DFT results

P63/mmc MoS2(0001) on R-3c AlF3(0001) by r²SCAN+rVV10 with HSE06 band edges => valence offset (film less substrate) 8.73 eV, conduction offset (film less substrate) -0.566 eV
Si3Ge(110) [diamond structure (100)]/La2TiO5(100) heterojunction, lattice match 3 by r²SCAN+rVV10 with HSE06 band edges => valence offset (film less substrate) 3.90 eV, conduction offset (film less substrate) -0.369 eV
TcP3(100)/Ga4GeO8(20-1) heterojunction by r²SCAN+rVV10 with HSE06 band edges => valence offset (film less substrate) 3.98 eV, conduction offset (film less substrate) 0.69 eV
Pnma YF3(010) on I-42d CuInS2(110) by r²SCAN+rVV10 with HSE06 band edges => valence offset (film less substrate) -5.35 eV, conduction offset (film less substrate) 3.78 eV
AgGaSe2(101)/AgI(110) heterojunction by r²SCAN+rVV10 with HSE06 band edges => valence offset (film less substrate) -0.14 eV, conduction offset (film less substrate) -1.02 eV
F-43m AlSb(110) on P-3m1 HfS2(0001) by r²SCAN+rVV10 with HSE06 band edges => valence offset (film less substrate) 1.47 eV, conduction offset (film less substrate) 1.18 eV
Si2N2O(110)/SrIn2P2(0001) heterojunction by r²SCAN+rVV10 with HSE06 band edges => valence offset (film less substrate) -2.38 eV, conduction offset (film less substrate) 3.27 eV
MoO3(100)/Ge(110) heterojunction by r²SCAN+rVV10 with HSE06 band edges => valence offset (film less substrate) -3.27 eV, conduction offset (film less substrate) -0.738 eV
La2Hf2O7(110)/InTaO4(110) heterojunction by r²SCAN+rVV10 with HSE06 band edges => valence offset (film less substrate) 0.445 eV, conduction offset (film less substrate) 0.990 eV
Ba2PCl(10-14)/InAs(110) heterojunction by r²SCAN+rVV10 with HSE06 band edges => valence offset (film less substrate) -0.60 eV, conduction offset (film less substrate) 0.92 eV
Ca2SiO4(010)/CuBSe2(101) heterojunction by r²SCAN+rVV10 with HSE06 band edges => valence offset (film less substrate) -3.88 eV, conduction offset (film less substrate) -0.30 eV
AgAlSe2(101)/InGaO3(11-20) heterojunction by r²SCAN+rVV10 with HSE06 band edges => valence offset (film less substrate) 2.19 eV, conduction offset (film less substrate) 1.20 eV
P21/c Ba3As14(001) on Immm LiC(011) by r²SCAN+rVV10 with HSE06 band edges => valence offset (film less substrate) 0.19 eV, conduction offset (film less substrate) -2.70 eV
CdSnP2(110)/InP(110) heterojunction by r²SCAN+rVV10 with HSE06 band edges (remark: not checked against measurements) => valence offset (film less substrate) 0.04 eV, conduction offset (film less substrate) -0.14 eV
R-3m RbPrSe2(10-14) on F-43m CdSe(110) by r²SCAN+rVV10 with HSE06 band edges (remark: 4f levels left out) => valence offset (film less substrate) -0.02 eV, conduction offset (film less substrate) 1.10 eV
hexagonal GaN(10-10)/SeO2(100) heterojunction, lattice match 2 by r²SCAN+rVV10 with HSE06 band edges => valence offset (film less substrate) 3.34 eV, conduction offset (film less substrate) 1.52 eV
I41/amd BaCu2O2(100) on F-43m AlAs(110) by r²SCAN+rVV10 with HSE06 band edges => valence offset (film less substrate) -0.0666 eV, conduction offset (film less substrate) 0.538 eV
AgAlSe2(101)/Gd3Ga5O12(110) heterojunction by r²SCAN+rVV10 with HSE06 band edges (remark: 4f levels left out) => valence offset (film less substrate) 2.55 eV, conduction offset (film less substrate) -0.34 eV
SrF2(111)/InP(111)B heterojunction, lattice match 2 by r²SCAN+rVV10 with HSE06 band edges => valence offset (film less substrate) -5.24 eV, conduction offset (film less substrate) 2.44 eV [experimental value: the interface of SrF2 with InP: valence band offset 6.4 eV (in size, (001) face, photoemission), conduction band offset 3.46 eV (in size, (001) face, photoemission)]
Bi2TeO6(010)/Si(100) heterojunction by r²SCAN+rVV10 with HSE06 band edges => valence offset (film less substrate) -1.77 eV, conduction offset (film less substrate) 0.0826 eV
Fm-3m BaO(100) on Fm-3m K2Se(111) by r²SCAN+rVV10 with HSE06 band edges => valence offset (film less substrate) -0.0371 eV, conduction offset (film less substrate) 0.229 eV
I-42d AgGaS2(103) on I-42d CuInS2(103), fit 2 by HSE (remark: not checked against measurements) => valence offset (film less substrate) -0.54 eV, conduction offset (film less substrate) 0.54 eV
AgI(110)/BaSrTi2O6(100) [perovskite (110)] heterojunction by r²SCAN+rVV10 with HSE06 band edges => valence offset (film less substrate) 1.58 eV, conduction offset (film less substrate) 0.55 eV
Pmc21 AlInN2(100) [wurtzite (11-20)] on F-43m InP(110) by r²SCAN+rVV10 with HSE06 band edges => valence offset (film less substrate) -1.20 eV, conduction offset (film less substrate) -0.06 eV